Computed values

r2SCAN gives zirconium tungstate (space group Pmn2_1, no. 31) a largest clamped film e31f of 0.62 C/m².